| formula | space group | system | method | remark | result |
|---|---|---|---|---|---|
| GaSb(100) contacted by CoSi | - | - | r2SCAN meta-GGA | - | γ_int 1.44 J m-2 |
| ScTiAl2 | P4/mmm | - | r2SCAN meta-GGA | - | unscreened intraband plasma energy 3.75 eV; lowest principal unscreened plasma frequency 2.49 eV; lowest plasmon energy 15.35 eV; total solar absorptance of an opaque surface 44 %; visible light transmittance of a 10 nm film 25 %; hyperbolic window width 0.00 eV |
| VMg2B5 | R-3m | (0001) surface | r2SCAN meta-GGA | - | E_surf 0.9 J m-2 |
| MoK2Br6 | I4/m | - | r2SCAN+U+rVV10 | - | convex hull distance ΔE_hull 0.0 meV per atom; density 3.96 g/cm^3 |
| BeNi3Ce2Si4 | P-4m2 | - | r2SCAN meta-GGA | - | abs. cross section per particle volume (small sphere in water, 400–700 nm) 15 μm²/μm³; abs. cross section per particle volume (small sphere in water, 700–1350 nm) 4.8 μm²/μm³ |
| Sr3Se2S | P-3m1 | free carriers (electrons) | r2SCAN + SOC | - | S (900 K, doping 1e+18 cm⁻³) -636 uV/K; S (900 K, doping 1e+19 cm⁻³) -438 uV/K; S (900 K, doping 1e+20 cm⁻³) -245 uV/K; S (900 K, doping 1e+21 cm⁻³) -85 uV/K |
| HfF4·3H2O | P21/c | - | r2SCAN+rVV10 | - | conduction-band effective mass 5.50 m_e |
| szmikite (MnSO4·H2O) | - | - | r2SCAN+U | - | vibrational contribution to the free energy at 50 K 138 meV per atom; vibrational contribution to the free energy at 100 K 136 meV per atom; vibrational contribution to the free energy at 200 K 128 meV per atom; vibrational contribution to the free energy at 298 K 114 meV per atom; vibrational contribution to the free energy at 600 K 44 meV per atom; vibrational contribution to the free energy at 1000 K -95 meV per atom |
| NpTe2 | P4/nmm | - | HISS | - | magnetic moment per atom 1.3 Bohr magnetons per atom |
| Ir2TbGe2 | P4/nmm | - | r2SCAN meta-GGA | - | rms vibrational amplitude of terbium along a single axis at T = 0 K 0.037 Å; rms vibrational amplitude of iridium along a single axis at T = 0 K 0.031 Å; rms vibrational amplitude of germanium along a single axis at T = 0 K 0.038 Å |
| Ca2ZrO4 | Pbam | (111) surface, atoms: as cut | r2SCAN meta-GGA | - | surface semilocal ionization energy 5.89 eV; CBM depth below vacuum (semi-local functional) 1.51 eV |
| HgCdTe2 | Cm | - | HSE06 + SOC | - | Seebeck coefficient S of the undoped material in its most conductive direction at room temperature -611 uV/K; Seebeck coefficient S of the undoped material in its most conductive direction at 600 K -295 uV/K; Seebeck coefficient S of the undoped material in its most conductive direction at 900 K -193 uV/K; S (undoped, second-best conducting axis, 300 K) -610 uV/K; S (undoped, second-best conducting axis, 600 K) -294 uV/K; S (undoped, second-best conducting axis, 900 K) -193 uV/K |
| Sn3Cs2Sb2S10 | P21/c | - | r2SCAN+rVV10 | - | elastic tensor component C11 27.3 GPa; elastic tensor component C12 10.6 GPa; elastic tensor component C13 12.0 GPa; elastic tensor component C22 25.3 GPa; elastic tensor component C23 5.9 GPa; elastic tensor component C33 53.9 GPa |
| ZrPO4F | C2/c | O-on-F antisite defect (OF) | r2SCAN with HSE06 band edges | further charges may be stable | zero-phonon energy for electron capture at a centre of charge 0 4.63 eV; relaxation energy E_rel (electron capture, initial charge 0) 1.59 eV; ⟨ħω⟩ (e⁻ capture, initial q = 0) 68 meV; lower bound to the Huang-Rhys S factor for electron capture at a centre in charge state 0 23.4; configuration-coordinate crossing-point barrier for electron capture by the 0 charge state 1.46 eV; Eem (radiative e⁻ capture, initial charge 0) 3.04 eV |
| HgCa2Ge | Fm-3m | - | HSE06 hybrid DFT | doubtful: the gap is so narrow that the bands may be crossed or inverted | computed smallest valence-to-conduction band gap at the same k-point 0.049 eV |
| CuZr3 | P4/mmm | (001) surface, terminated by Zr over Zr and Cu and, on the other side, terminated by Zr over Cu | r2SCAN meta-GGA | - | surface energy averaged over both terminations 1.83 J m-2; average tensile surface stress (τ11 + τ22)/2 1.6 N/m |